| Compound | Space group | Method | Result |
|---|---|---|---|
| SrSbF5 | P21/c | r2SCAN | unit cell volume (Z = 4) 459.8 Å³ |
| Ga2Sc3N5 | R3m | PBEsol | unit cell volume (hexagonal axes, 30 atoms) 392.2 Å³; volume per atom 13.07 Å³ |
| monoclinic Ga2 O10 Pd7 | P2/m | r2SCAN | unit cell volume 455.2 Å³; number of formula units Z 2 |
| cubic ZnCo2O4 (zinc cobaltite) | Fd-3m | BLYP | unit cell volume 560.6 Å³; number of atoms in the cell 56 |
| triclinic Cu4 Se5 Si2 Te1 | P1 | PBEsol | unit cell volume (12 atoms) 253.5 Å³; volume per atom 21.13 Å³ |
| triclinic Br3 Cd1 I3 In1 Tl1 | P1 | optB88-vdW | unit cell volume 337.2 Å³; number of formula units Z 1 |
| orthorhombic Mo1 N4 Ti1 Zr2 | Pmm2 | r2SCAN | unit cell volume 87.56 Å³; number of formula units Z 1; volume per atom 10.94 Å³ |
| cubic Pb1 Si1 Zn1 | F-43m | r2SCAN | unit cell volume (Z = 4) 283.1 Å³ |
| SnMgO2 | P4mm | PBE+D3(BJ) | unit cell volume (4 atoms) 68.88 Å³ |
| La2IrRh | Fm-3m | r2SCAN | unit cell volume 367.4 Å³; number of atoms in the cell 16; volume per atom 22.97 Å³ |
| rhombohedral Bi2 Mn1 Te4 | R-3m | SevenNet-l3i5+D3(BJ) (machine-learned potential) | unit cell volume (hexagonal axes) 626.4 Å³; number of formula units Z 3; volume per atom 29.83 Å³ |
| monoclinic Al3 Cu1 N5 P1 | P21 | r2SCAN | unit cell volume (40 atoms) 404.0 Å³ |